- cubic LaOH (space group F-43m): r²SCAN cell volume V 182.6 Å³, number of atoms in the cell 12
- trigonal K3Ti2NbO8 (space group P-3m1): r²SCAN cell volume V (Z = 1) 216.4 Å³, volume per atom 15.46 Å³
- tetragonal Cd4BeSeTe4 (space group I-4m2): PET-OMAD-S (machine-learned potential) cell volume V 607.0 Å³, number of atoms in the cell 20
- rhombohedral Hf2InC (space group R3m): HSE06 cell volume V (hexagonal axes) 211.9 Å³, number of formula units Z 3
- MnWPtNi (space group Pmmm): PBEsol cell volume V 51.55 Å³, number of atoms in the cell 4
- hexagonal Pt4Sn3Si3 (space group P-6m2): PBE cell volume V 194.5 Å³, number of atoms in the cell 10
- triclinic Rb4SnO4 (space group P-1): r²SCAN cell volume V 406.4 Å³, number of formula units Z 2
- monoclinic BaSrGeAs2 (space group P21): PBEsol cell volume V 574.3 Å³, number of atoms in the cell 20
- Ca2Cu3O4Cl2 (space group I4/mmm): SevenNet-0 (machine-learned potential) cell volume V (22 atoms) 352.5 Å³
- hexagonal AuNiS2 (space group P63/mmc): r²SCAN cell volume V (Z = 2) 138.4 Å³
- orthorhombic SrCaSi (space group Pnma): r²SCAN cell volume V 362.9 Å³, number of atoms in the cell 12, volume per atom 30.24 Å³
- hexagonal CuTi4N2S (space group P-6m2): r²SCAN cell volume V 97.84 Å³, number of atoms in the cell 8